[r²SCAN] PdRuTi2Sb2 (I-42d): refractive index for light polarized perpendicular to the c axis = 4.377, refractive index for polarisation parallel to the c-axis = 4.393
[r²SCAN] W3MoSe4S4 (P3m1): refractive index for light polarized perpendicular to the c axis = 3.788, refractive index for polarisation parallel to the c-axis = 2.442
[r²SCAN] InGa2N3 (Cc): refractive index for light polarized at θ = 28° from z and φ = 180° from x = 2.517, refractive index n_b (E ∥ b) = 2.525, refractive index for light polarized at θ = 62° from z and φ = 0° from x = 2.534
[r²SCAN] SnBa4Te5 (I4): refractive index for light polarized perpendicular to the c axis = 2.588, refractive index for polarisation parallel to the c-axis = 2.524
[r²SCAN] LaCaNS (R3m): refractive index for light polarized perpendicular to the c axis = 2.526, refractive index for polarisation parallel to the c-axis = 2.406
[r²SCAN] Ge (P43212): refractive index for light polarized perpendicular to the c axis = 5.327, refractive index for polarisation parallel to the c-axis = 4.692 [measured: Ge (Fd-3m): refractive index 4.0032 (at 10000 nm, low resistivity n-type); Ge (amorphous): refractive index 4 (long-wavelength limit)]
[r²SCAN and r²SCAN+rVV10] BiAgY4S8 (R3m): refractive index for light polarized perpendicular to the c axis = 2.426, refractive index for polarisation parallel to the c-axis = 2.485
[r²SCAN] Sn2BeMgP4 (I-4): refractive index for light polarized perpendicular to the c axis = 3.030, refractive index for polarisation parallel to the c-axis = 3.037
[r²SCAN] Sn3In4O12 (P1): refractive index for light polarized at θ = 75° from z and φ = −155° from x = 2.099, refractive index for light polarized at θ = 86° from z and φ = −64° from x = 2.099, refractive index for light polarized at θ = 15° from z and φ = 40° from x = 2.103
[r²SCAN and r²SCAN+rVV10] GaAlP2S8 (P222): n (E ∥ a) = 1.986, refractive index n_b (E ∥ b) = 2.074, refractive index for polarisation parallel to the c-axis = 1.915
[r²SCAN] In4CdP4Se (R3m): refractive index for light polarized perpendicular to the c axis = 3.018, refractive index for polarisation parallel to the c-axis = 3.017
[r²SCAN and r²SCAN+rVV10] NH4AgMoS4 (I-4): refractive index for light polarized perpendicular to the c axis = 2.274, refractive index for polarisation parallel to the c-axis = 2.542
[r²SCAN] defect chalcopyrite Al2HgSe4: refractive index for light polarized perpendicular to the c axis = 2.551, refractive index for polarisation parallel to the c-axis = 2.459
[r²SCAN] ScBa2O3F (I4mm): refractive index for light polarized perpendicular to the c axis = 1.931, refractive index for polarisation parallel to the c-axis = 1.889
[r²SCAN and r²SCAN+rVV10] P2TeSe6 (R3): refractive index for light polarized perpendicular to the c axis = 3.448, refractive index for polarisation parallel to the c-axis = 2.662
[r²SCAN] Pb3TiO6 (Cmc21): n (E ∥ a) = 2.411, refractive index n_b (E ∥ b) = 2.409, refractive index for polarisation parallel to the c-axis = 2.402
[r²SCAN] ZnCa3Ge5O14 (P321): refractive index for light polarized perpendicular to the c axis = 1.831, refractive index for polarisation parallel to the c-axis = 1.834
[r²SCAN and r²SCAN+rVV10] La2CaSe4 (I-42d): refractive index for light polarized perpendicular to the c axis = 2.760, refractive index for polarisation parallel to the c-axis = 2.777
[r²SCAN] Mg3Te2Se (Cc): refractive index for light polarized at θ = 59° from z and φ = 0° from x = 2.186, refractive index n_b (E ∥ b) = 2.187, refractive index for light polarized at θ = 31° from z and φ = 180° from x = 2.189
[r²SCAN] HoHSe (P-6m2): refractive index for light polarized perpendicular to the c axis = 2.803, refractive index for polarisation parallel to the c-axis = 2.809
[r²SCAN and r²SCAN+rVV10] Au2SrGeSe4 (I222): n (E ∥ a) = 2.942, refractive index n_b (E ∥ b) = 2.500, refractive index for polarisation parallel to the c-axis = 2.755
[r²SCAN] CdInPSe (R3m): refractive index for light polarized perpendicular to the c axis = 2.866, refractive index for polarisation parallel to the c-axis = 2.842
[r²SCAN] InAgCaF6 (P42nm): refractive index for light polarized perpendicular to the c axis = 1.503, refractive index for polarisation parallel to the c-axis = 1.532
[r²SCAN] ZnSr2SbAs (Cmc21): n (E ∥ a) = 3.197, refractive index n_b (E ∥ b) = 2.882, refractive index for polarisation parallel to the c-axis = 2.945